With r2SCAN+rVV10, we obtain for CeSc2I6 (C2/m) a magnetic moment per atom of 0.00 μB/atom.
Calculations on K3HgF7 (Cm) with r2SCAN meta-GGA yield a magnetic moment per atom of 0.18 μB/atom.
With r2SCAN meta-GGA, we obtain for LuNbO3 (P63/mcm) a magnetic moment per atom of 0.00 μB/atom.
Calculations on RbKMoCl4Br2 (C2) (+2.4% uniaxial strain along [001], other dimensions held) with HSE06 hybrid DFT yield a magnetic moment per atom of 0.22 μB/atom.
Calculations on Li2W(PO4)2 (P21/c) with r2SCAN+U yield a magnetic moment per atom of 0.15 μB/atom.
Calculations on Cs2VI2Br4 (I4/mmm) with r2SCAN+U+rVV10 yield a magnetic moment per atom of 0.11 μB/atom.
With HSE06 hybrid DFT, we obtain for NiCN2 (P63/mmc) (on the lattice of PbCN2) a magnetic moment per atom of 0.50 μB/atom.
With r2SCAN+rVV10, we obtain for TlMnSbSe3 (P21/m) a magnetic moment per atom of 0.00 μB/atom.
Calculations on CeV3O9 (P21/m) with r2SCAN meta-GGA (remark: the magnetic order is undecided) yield a magnetic moment per atom of 0.08 μB/atom.
Calculations on K2VP2S7 (C2/m) with r2SCAN+rVV10 yield a magnetic moment per atom of 0.00 μB/atom.
Calculations on double perovskite Ba2YbTaO6 with r2SCAN+rVV10 yield a magnetic moment per atom of 0.10 μB/atom.
With rVV10, we obtain for Mn8Te3Se5 (Cm) (on the lattice of Zn8Te3Se5) a magnetic moment per atom of 1.85 μB/atom.
Calculations on BiCrPaO5 (C2/c) with r2SCAN+U yield a magnetic moment per atom of 0.00 μB/atom.
With r2SCAN+rVV10, we obtain for Ga3S4 (Cc) a magnetic moment per atom of 0.00 μB/atom.
With r2SCAN meta-GGA, we obtain for LiAgIrF6 (C2/c) a magnetic moment per atom of 0.11 μB/atom.
With DFT (PBEsol), we obtain for Ti3In2 (R-3m) a magnetic moment per atom of 0.25 μB/atom.